Computed values

r2SCAN meta-GGA run on tetragonal NbWNi14 (P4/mmm, no. 123) finished: energy above the convex hull = 37 meV/atom, cohesive energy = 5.02 eV per atom, ρ = 10.21 g/cm³, ΔEf with SOC = -0.052 eV per atom, N(EF) with SOC = 0.94 per eV per atom
r2SCAN meta-GGA run on tetragonal LaAg2PuO2Se2 (P4mm, no. 99) finished: energy above the convex hull = 24 meV/atom, cohesive energy = 5.04 eV per atom, ρ = 8.37 g/cm³, ΔEf with SOC = -2.080 eV per atom
r2SCAN meta-GGA run on PaNpO4 (P4/mmm) finished: energy above the convex hull = 0.0 meV/atom, cohesive energy = 7.54 eV per atom, ρ = 10.85 g/cm³
r²SCAN+U run on tetragonal FeNpTiO6 (P4_2nm, no. 102) finished: energy above the convex hull = 75 meV/atom, ρ = 6.81 g/cm³, ΔEf with SOC = -2.860 eV per atom
r2SCAN meta-GGA run on orthorhombic LiBaSmS3 (Pnma, no. 62) (remark: 4f levels left out) finished: energy above the convex hull = 0.0 meV/atom, ρ = 4.39 g/cm³
r2SCAN meta-GGA run on monoclinic RbC3O3 (C2/m, no. 12) finished: energy above the convex hull = 264 meV/atom, cohesive energy = 5.60 eV per atom, ρ = 2.88 g/cm³
r²SCAN+U run on monoclinic Ba2VOF6 (Cc, no. 9) finished: energy above the convex hull = 0.0 meV/atom, ρ = 4.96 g/cm³
r²SCAN+rVV10 run on tetragonal Na4HfTe4 (I-42m, no. 121) finished: energy above the convex hull = 111 meV/atom, cohesive energy = 3.34 eV per atom, ρ = 3.82 g/cm³, ΔEf with SOC = -0.980 eV per atom
r2SCAN meta-GGA run on monoclinic La2NpTaN6 (P2_1/c, no. 14) finished: energy above the convex hull = 58 meV/atom, cohesive energy = 6.33 eV per atom, ρ = 9.32 g/cm³, ΔEf with SOC = -1.473 eV per atom
r2SCAN meta-GGA run on orthorhombic Hf(CN2)2 (Pbcn, no. 60) finished: energy above the convex hull = 25 meV/atom, cohesive energy = 6.45 eV per atom, ρ = 3.80 g/cm³, ΔEf with SOC = -0.625 eV per atom
r²SCAN+U run on triclinic MgCrSF5 (P-1, no. 2) finished: energy above the convex hull = 186 meV/atom, ρ = 3.11 g/cm³
r2SCAN meta-GGA run on monoclinic CsBaPdO3 (C2/m, no. 12) finished: energy above the convex hull = 81 meV/atom, cohesive energy = 4.14 eV per atom, ρ = 6.03 g/cm³
r²SCAN+rVV10 run on monoclinic MnTiSe3 (P2_1/m, no. 11) finished: energy above the convex hull = 84 meV/atom, cohesive energy = 4.37 eV per atom, ρ = 5.18 g/cm³
r²SCAN+U run on monoclinic SrFe3O(PO4)3 (P2_1/m, no. 11) finished: energy above the convex hull = 0.0 meV/atom, ρ = 3.74 g/cm³
r2SCAN meta-GGA run on monoclinic SrBi2F8 (C2/m, no. 12) finished: energy above the convex hull = 29 meV/atom, cohesive energy = 4.25 eV per atom, ρ = 6.93 g/cm³, ΔEf with SOC = -2.924 eV per atom
r2SCAN meta-GGA run on Nd(S2O7)(HSO4) (P21/c) (remark: 4f levels left out) finished: energy above the convex hull = 0.0 meV/atom, ρ = 3.16 g/cm³